Computed values

With rVV10, we obtain for Hf2SnS2Se4 [#156] a conventional cell volume of 226.1 Å³ and a number of atoms in the cell of 9. With PET-MAD-S 1.6 (machine-learned potential), we obtain for CsRbTlCl5 [#44] a unit cell volume (16 atoms) of 565.2 Å³ and a volume per atom of 35.33 Å³. Calculations on Fe3C (iron carbide) [#62] with DFT (LDA) (remark: doubtful) yield a unit-cell volume of 138.2 Å³, a number of atoms in the cell of 16 and a volume per atom of 8.635 Å³. With r2SCAN+rVV10, we obtain for K2OsTaO6 [#74] a unit-cell volume of 571.2 Å³, a number of formula units Z of 4 and a volume per atom of 14.28 Å³. With DFT-PBEsol, we obtain for Ag5NS4Cl2 [#38] a unit cell volume (Z = 2) of 456.3 Å³ and a volume per atom of 19.01 Å³. Calculations on TaCuGe2 [P4/nmm] with DFT-HSE06 yield a cell volume V of 120.8 Å³, a number of atoms in the cell of 8 and a volume per atom of 15.10 Å³. Calculations on Ga3PAs2 [#44] with DFT-PBEsol yield a unit cell volume (Z = 2) of 261.2 Å³ and a volume per atom of 21.77 Å³. Calculations on NbN [Fm-3m] with DFT-PBE yield a conventional cell volume of 85.76 Å³, a number of atoms in the cell of 8 and a volume per atom of 10.72 Å³. With r2SCAN+rVV10, we obtain for CsScP2Se6 [#198] a cell volume of 1212 Å³, a number of atoms in the cell of 40 and a volume per atom of 30.31 Å³. Calculations on ZrCoPt2 [#139] with DFT-r2SCAN yield a volume of the conventional unit cell (8 atoms) of 124.4 Å³. Calculations on MgNbF7 [#74] with DFT-r2SCAN yield a volume of the unit cell (Z = 4) of 578.2 Å³ and a volume per atom of 16.06 Å³. Calculations on Y2Pd4CuSb3 [#115] with DFT-r2SCAN yield a conventional cell volume of 204.9 Å³ and a number of formula units Z of 1. With DFT-r2SCAN, we obtain for RbMn2FeS4 [#3] a volume of the unit cell of 215.4 Å³, a number of formula units Z of 1 and a volume per atom of 26.92 Å³. Calculations on TiTaNiCu2 [#129] with BLYP yield a unit cell volume of 144.0 Å³ and a number of atoms in the cell of 10. Calculations on GeBiSbTe4 [#160] with rVV10 yield a volume of the unit cell (hexagonal axes, Z = 3) of 685.8 Å³ and a volume per atom of 32.66 Å³. With DFT (LDA), we obtain for GaZn [#123] a volume of the conventional unit cell of 31.40 Å³, a number of formula units Z of 1 and a volume per atom of 15.70 Å³. Calculations on CdHgZnSe3 [#156] with DFT-PBEsol yield a cell volume (6 atoms) of 159.0 Å³. With rev-vdW-DF2, we obtain for SiP (silicon phosphide) [#160] a unit cell volume (hexagonal axes) of 245.4 Å³ and a number of formula units Z of 6. Calculations on CdIn2SnAs3P [#1] with DFT-PBEsol yield a cell volume of 438.6 Å³, a number of formula units Z of 2 and a volume per atom of 27.41 Å³. With MACE-MPA-0 (machine-learned potential), we obtain for Mg2La [#194] a volume of the unit cell of 168.6 Å³ and a number of formula units Z of 2. Calculations on WMoSe4 [P-6m2] with PBE+D3(BJ) yield a unit cell volume of 118.8 Å³ and a number of formula units Z of 1. With EAM (force field), we obtain for FeCo5 [#10] a unit cell volume (6 atoms) of 67.22 Å³. Calculations on Na4Mg2Zn2Sb3As [#42] with PET-OMAD-S (machine-learned potential) yield a unit cell volume (48 atoms) of 1252 Å³. Calculations on rock-salt scandium bismuthide [#225] with BLYP yield a conventional cell volume of 232.1 Å³ and a number of atoms in the cell of 8.